Computed values

FeCrO4Br (Imm2); r²SCAN+U+rVV10; cell volume (Z = 2) 235.5 Å³
Ta3NbSe16I2 (F222); MACE-MPA-0 (machine-learned potential); cell volume 2539 Å³; number of atoms in the cell 88
Ni2SiO4 (Pnma); r²SCAN+U+rVV10; cell volume (Z = 4) 281.4 Å³; volume per atom 10.05 Å³
Ni5Cu8Te2 (Amm2); r2SCAN meta-GGA; cell volume 392.7 Å³; number of formula units Z 2
Y6SbP2S3 (C2/m); r2SCAN meta-GGA; cell volume (24 atoms) 557.5 Å³
TlVC2 (R3m); PET-MAD-S 1.6 (machine-learned potential); cell volume (hexagonal axes, Z = 3) 175.0 Å³
Pb3MgO (Pm-3m); OFR2; cell volume 122.4 Å³; number of formula units Z 1; volume per atom 24.49 Å³
Si3As4 (P-43m); r2SCAN meta-GGA; cell volume (7 atoms) 151.2 Å³; volume per atom 21.60 Å³
BaMoFeP2 (I-4m2); r2SCAN meta-GGA; cell volume 200.8 Å³; number of formula units Z 2
Ba2BiF2 (I4/mmm); r2SCAN meta-GGA; cell volume 281.7 Å³; number of atoms in the cell 10
MnGe2 (I4/mcm); DFT-LDA (remark: doubtful); cell volume (12 atoms) 161.3 Å³; volume per atom 13.45 Å³
Al4C2Sn (R3m); DFT-LDA; cell volume (hexagonal axes, Z = 3) 315.4 Å³